DFT (r2SCAN) run on Hf₅Os₈Ga₅ (space group Cmmm) finished: conventional cell volume = 565.6 Å³, number of formula units Z = 2
r²SCAN+D3(BJ)-ATM run on Sc₂Se (space group P6₃mc) finished: cell volume V (Z = 2) = 134.0 Å³
DFT (PBE) run on LaCuSb₂ (space group P4/nmm) finished: unit cell volume (Z = 2) = 201.6 Å³
DFT (PBEsol) run on YScSb (space group I4/mmm) finished: unit cell volume (12 atoms) = 297.9 Å³
optB86b-vdW run on TiOI₂ (space group Imm2) finished: volume of the unit cell (Z = 2) = 208.2 Å³
r²SCAN+rVV10 run on LaIn₄SnS₈ (space group R3m) finished: conventional cell volume (hexagonal axes, Z = 3) = 1092 Å³
DFT (r2SCAN) run on YFe₂C₂ (space group I4/mmm) finished: cell volume = 112.1 Å³, number of atoms in the cell = 10
DFT (PBE) run on Al3In (space group I4/mmm) finished: unit-cell volume = 153.8 Å³, number of formula units Z = 2
DFT (r2SCAN) run on ReTcO₆ (space group P4/mmm) finished: volume of the conventional unit cell (Z = 1) = 104.8 Å³
r²SCAN+D3(BJ) run on Zr₂SnS₃Se₃ (space group P3m1) finished: volume of the unit cell (Z = 1) = 217.1 Å³
DFT (PBEsol) run on GeO (space group P213) finished: unit cell volume = 112.9 Å³, number of atoms in the cell = 8
r²SCAN+U+rVV10 run on KCa2MnCl8 (space group P2/m) finished: unit-cell volume (Z = 1) = 323.3 Å³